Q: What does DFT (PBE) give for LaFeO4 (I41/amd, tetragonal)?
A: The volume of the conventional unit cell (Z = 4) is 367.0 Å³.

Q: What does PET-OMAD-S (machine-learned potential) give for K2MgHfTe4 (I-42m)?
A: The unit cell volume is 532.7 Å³ and the number of atoms in the cell is 16.

Task: estimate the MACE-MPA-0 (machine-learned potential) result for Ag2TaNbO6 (R3, rhombohedral).
Answer: unit-cell volume (hexagonal axes) 380.4 Å³ and number of atoms in the cell 30

Task: estimate the SevenNet-l3i5 (machine-learned potential) result for Rb2NaLiS2 (P-4m2, tetragonal).
Answer: cell volume (6 atoms) 159.1 Å³ and volume per atom 26.52 Å³

Q: What does BEEF-vdW give for AuLi (Pmma) (remark: doubtful: it relaxed to a cell whose proportions differ from the given one's by over 8%)?
A: The conventional cell volume (Z = 2) is 63.42 Å³ and the volume per atom is 15.85 Å³.

Q: What does r2SCAN meta-GGA give for Ce2NiCu (Fm-3m, cubic)?
A: The unit cell volume (16 atoms) is 342.6 Å³ and the volume per atom is 21.41 Å³.

Task: estimate the DFT (PBEsol) result for Pb5SnS4Se2 (P-3m1, trigonal).
Answer: unit-cell volume 314.3 Å³ and number of atoms in the cell 12

Task: estimate the rMS-RPBEl result for SrAg4Zn (P-6m2).
Answer: cell volume (Z = 1) 128.1 Å³

Q: What does r2SCAN+rVV10 give for γ-manganese sulfide (P63mc, hexagonal)?
A: The unit-cell volume (Z = 2) is 84.32 Å³.

Task: estimate the r2SCAN meta-GGA result for KGe3P (P3m1, trigonal).
Answer: unit cell volume (5 atoms) 124.5 Å³

Task: estimate the r2SCAN+rVV10 result for Sr2PtAl (R3m, rhombohedral).
Answer: unit cell volume (hexagonal axes, Z = 3) 402.5 Å³ and volume per atom 33.54 Å³

Q: What does r2SCAN meta-GGA give for LiTa3Os4 (I4/mmm, tetragonal)?
A: The conventional cell volume is 243.2 Å³ and the number of atoms in the cell is 16.

Q: What does PET-MAD-S 1.6 (machine-learned potential) give for MgSnH6 (P312)?
A: The volume of the conventional unit cell (8 atoms) is 87.77 Å³ and the volume per atom is 10.97 Å³.

Q: What does N12 give for Na2BaSrAs2 (P-4m2, tetragonal)?
A: The cell volume is 193.6 Å³ and the number of atoms in the cell is 6.

Q: What does r2SCAN meta-GGA give for Li2Mn3S4 (I-42m, tetragonal)?
A: The cell volume V is 362.3 Å³ and the number of formula units Z is 2.

Task: estimate the r2SCAN meta-GGA result for La6PdPt3Ge4 (C2, monoclinic).
Answer: volume of the unit cell (28 atoms) 712.9 Å³